{"compound": "Cd2C3", "space_group": "C2/m, monoclinic", "method": "LAK", "volume of the unit cell (Z = 2) [Å³]": 158.3}
{"compound": "CaMgAsI", "space_group": "Pmm2, orthorhombic", "method": "r2SCAN meta-GGA", "cell volume V (Z = 1) [Å³]": 145.8}
{"compound": "Ta2NbN3", "space_group": "P63/mmc, hexagonal", "method": "r²SCAN+SOC", "unit cell volume (12 atoms) [Å³]": 129.3}
{"compound": "TiSi2C3", "space_group": "Pmm2, orthorhombic", "method": "r2SCAN meta-GGA", "cell volume V [Å³]": 135.1, "number of atoms in the cell": 12}
{"compound": "V4Ir4Zn3Cu", "space_group": "I4mm", "method": "r2SCAN meta-GGA", "unit cell volume (Z = 2) [Å³]": 322.9}
{"compound": "IrCu2", "space_group": "C2/m, monoclinic", "method": "PET-OMat-S (machine-learned potential)", "unit cell volume [Å³]": 154.6, "number of atoms in the cell": 12, "volume per atom [Å³]": 12.88}
{"compound": "rutile MoO2", "space_group": "P42/mnm", "method": "DFT-LDA", "cell volume (Z = 2) [Å³]": 63.71}
{"compound": "ScSb2S4I", "space_group": "P21/m", "method": "r²SCAN+rVV10", "volume of the unit cell (Z = 2) [Å³]": 420.2}
{"compound": "RbBaFe4P4", "space_group": "Cmmm, orthorhombic", "method": "r2SCAN meta-GGA", "unit-cell volume [Å³]": 393.0, "number of formula units Z": 2}
{"compound": "ZrSn2S5Se", "space_group": "Cm", "method": "r²SCAN+D3(BJ)", "unit-cell volume (18 atoms) [Å³]": 426.3}
{"compound": "Ba3Pt3Ga", "space_group": "C2/m", "method": "r2SCAN meta-GGA", "cell volume [Å³]": 794.9, "number of formula units Z": 4}
{"compound": "CdSiAsP", "space_group": "I212121, orthorhombic", "method": "r²SCAN+rVV10", "unit cell volume [Å³]": 357.0, "number of formula units Z": 4, "volume per atom [Å³]": 22.31}
{"compound": "Fe2Ga2VO8", "space_group": "P21/m, monoclinic", "method": "r²SCAN+U", "cell volume (Z = 2) [Å³]": 292.8}
{"compound": "L12 CrPt3", "space_group": "Pm-3m, cubic", "method": "HSE06 hybrid DFT", "volume of the conventional unit cell [Å³]": 59.17, "number of formula units Z": 1}
{"compound": "Ti4Ge2N7", "space_group": "P-3m1, trigonal", "method": "r2SCAN meta-GGA", "cell volume (Z = 1) [Å³]": 137.0}
{"compound": "ordered Ge0.5Si0.5O2", "space_group": "Cmmm, orthorhombic", "method": "GGA-PBEsol", "unit cell volume [Å³]": 103.5, "number of atoms in the cell": 12, "volume per atom [Å³]": 8.623}